MgAg₂SiSe₄ (space group I-4), with the lattice vectors of MgAg₂SiS₄; EV93; mean high-frequency relative permittivity: 6.435; long-wavelength index of refraction (isotropic average): 2.537; Δn (ne − no): -0.094